Task: estimate the r2SCAN+rVV10 result for BaMnPF in P4/nmm.
Answer: net moment per formula unit 0.00 μB